| compound | space group | case | method | remark | formation energy [eV per atom] | expt. |
|---|---|---|---|---|---|---|
| CuScSe2 | P3m1, trigonal | - | r2SCAN | - | -1.28 | - |
| potassium silver trifluoride | Pnma, orthorhombic | - | r2SCAN | - | -2.05 | - |
| CNb2O2 | R-3m, rhombohedral | - | RPA@r2SCAN | - | -1.72 | - |
| dicobalt boride | Immm, orthorhombic | no spin | r2SCAN | - | 0.11 | - |
| Ce3N6Re2 | I4/mmm, tetragonal | - | r2SCAN | - | -1.15 | - |
| Ag2CdSe3SnTe | Ama2, orthorhombic | - | HSE06 | doubtful: it includes the strain energy of another functional's geometry | -0.35 | - |
| thenardite (anhydrous sodium sulfate) | - | - | revPBE+D3 | - | -1.84 | formation enthalpy -1384.5 kJ/mol (298 K) |
| Cr8Rh | I4/mmm | - | r2SCAN | - | 0.02 | - |
| Co4LuY | P-3m1, trigonal | - | r2SCAN | - | -0.14 | - |
| NiPt6Sn | P4/mmm, tetragonal | - | r2SCAN | - | -0.20 | - |
| La6Co2Al | Immm | - | r2SCAN | - | -0.12 | - |
| AgSiZr | P-6m2, hexagonal | - | r2SCAN | - | -0.34 | - |